NbPtTe4 in P2/m by PBE+D3(BJ) => unit cell volume 154.6 Å³, number of atoms in the cell 6, volume per atom 25.76 Å³
MgScCu$_{3}$Ag in R3m, rhombohedral by r²SCAN-L => unit cell volume (hexagonal axes, Z = 3) 282.8 Å³, volume per atom 15.71 Å³
InAl$_{3}$N$_{4}$ in P3m1, trigonal by PBE+D3(BJ) => unit cell volume 93.53 Å³, number of formula units Z 1, volume per atom 11.69 Å³
Y$_{2}$PtAu in Amm2, orthorhombic by HSE06 => unit cell volume 184.3 Å³, number of atoms in the cell 8